Computed values

* NaGe3P3 in Pmc21, at 600 K: r2SCAN lattice thermal conductivity 1.9 W/m-K, phonon thermal conductivity of the isotopically pure crystal 2.0 W/m-K, lattice thermal conductivity at a crystallite size of 100 nm 1.6 W/m-K, thermal diffusivity due to phonons 1.1 mm²/s, volumetric heat capacity at constant volume 1.77 MJ/(m³ K), heat-capacity-weighted anharmonic phonon linewidth as a percentage of frequency 2.8
* amorphous Fe₅₇Si₂₀B₅P₁₈ (at.%): r2SCAN (remark: a learned potential made the glass) density ρ 6.233 g/cc, mean coordination number ⟨r⟩ 10.6, mean bond distance 2.477 angstrom, E_form -0.0820 eV atom⁻¹
* Y5Rh2Ga in I4/mcm: r2SCAN zz component of the Rh electric-field-gradient tensor in its principal axis system -6.41 ×10²¹ V/m², EFG asymmetry (Rh) 0.30, zz component of the Ga electric-field-gradient tensor in its principal axis system -0.13 ×10²¹ V/m², EFG asymmetry (Ga) 0.00, magnitude of e²qQ/h at the Ga site 0.520 MHz, highest nuclear quadrupole resonance frequency of gallium 0.260 MHz
* GaSb(110) [F4̄3m] covered by SiO₂(011̄1) [P3₂21]: r2SCAN+rVV10 shortest distance across the interface 1.86 angstrom
* Cd₅SnS₅Se in P3m1, no. 156, on the lattice of Pb5SnS5Se: HSE06 calculated band gap E_g 0.91 eV
* K2SnF6 in P42/mnm: HSE06 calculated band gap E_g 7.85 eV
* Cs₂VS₃ in Cmcm, no. 63: r2SCAN+rVV10 magnetic moment 0.17 μ_B/atom
* NH₄AgMoS₄ in I4̄, no. 82, electron carriers: HSE06+SOC peak τ-scaled power factor σS²/τ at room temperature 8.3 ×10¹⁰ W/(m K² s), peak τ-scaled power factor σS²/τ at 600 K 24 ×10¹⁰ W/(m K² s), peak τ-scaled power factor σS²/τ at 900 K 33 ×10¹⁰ W/(m K² s)
* Zr₅Ga₂Bi₂ in Cmce, no. 64: r2SCAN calculated band gap E_g 0.00 eV
* SrMn₃O₆ in Cc, no. 9: r2SCAN+U Mn 3d orbital occupancy per atom 4.9, band center ε_3d − E_VBM of occupied Mn states -4.03 eV, O 2p orbital occupancy per atom 5.1, band center ε_2p − E_VBM of occupied O states -3.35 eV
* Sr2RhIr3Ge4 in P-4m2: r2SCAN electronic DOS at the Fermi energy 0.44 per eV per atom
* C₂₂H₁₆CoN₁₄S₂ in P1̄, no. 2: r2SCAN+rVV10 Co 3d orbital occupancy per atom 7.2, band center ε_3d − E_VBM of occupied Co states -1.96 eV, C 2p orbital occupancy per atom 2.4, band center ε_2p − E_VBM of occupied C states -5.99 eV, N 2p orbital occupancy per atom 3.1, band center ε_2p − E_VBM of occupied N states -5.19 eV
* tetragonal PbTiO3 in P4mm, interstitial Ti: r2SCAN with HSE06 band edges zero-phonon line energy E_ZPL for capture of a hole by the defect with charge +3 1.61 eV, Franck–Condon shift for hole capture at charge +3 0.66 eV, avg. phonon energy (h⁺ capture at q = +3) 60 meV, ΔE_b (classical, nonradiative hole capture, q = +3) 0.34 eV, emission maximum assuming radiative hole capture by a center of charge +3 0.95 eV, emission bandwidth at room temperature for hole capture by a center of charge +3 0.52 eV
* MgRhPtGa in F4̄3m, no. 216: r2SCAN ε″ (interband, 3 eV) 12, ε″ (interband, 5 eV) 6.5
* YMnInSe₃ in P2₁/m, no. 11: r2SCAN+rVV10 Se 4p orbital occupancy per atom 4.7, band center ε_4p − E_VBM of occupied Se states -2.71 eV
* ScSiTe₃ in P3̄1m, no. 162, (0001) surface plane, top layer 3 Te, then Si: r2SCAN+rVV10 outward relaxation of surface Te atoms relative to the slab center 0.00 angstrom
* C₃H₄ON₂S in P1̄, no. 2: r2SCAN+rVV10 magnitude of e²qQ/h at the S site 33.8 MHz, highest nuclear quadrupole resonance frequency of sulfur 18.2 MHz
* LiSrPdF₆ in C2, no. 5: r2SCAN shifted to the HSE06 gap n(0) 1.58, high-frequency dielectric constant 2.48, refractive index at 589 nm 1.61, birefringence Δn at long wavelengths 0.054, birefringence (λ = 589 nm) 0.058, direct absorption edge (α = 1 μm⁻¹) 2.67 eV
* NbFe₄Ni in F4̄3m, no. 216: r2SCAN V/N 12.6 A^3/atom
* SrHgSn in P6₃mc, no. 186, (0001) surface plane, top layer half a layer of Sr, then Hg and, on the other side, top layer half a layer of Sr, then Sn: r2SCAN surface energy γ̄ (mean of top and bottom surfaces) 0.75 J/m^2, average tensile surface stress (τ_11 + τ_22)/2 0.6 N/m
* TlPdGaF₆ in P312, no. 149: r2SCAN ΔE to next VB (same spin) 0.02 eV
* Fe4Pd3Pt in Pmma: r2SCAN N(E_F) including spin-orbit coupling 0.68 per eV per atom
* wurtzite GaN, defect pair of the N vacancy and a Si-for-Ga substitution: HSE06 (remark: Si_Ga–v_N(+4) may not be converged) metastable transition level ε(4+/3+) measured from the VBM 0.50 eV, metastable transition level ε(4+/3+) measured down from the CBM 2.69 eV
* Cr₃O₅ in C2/c, no. 15: r2SCAN+U shortest Cr–O bond length 1.87 angstrom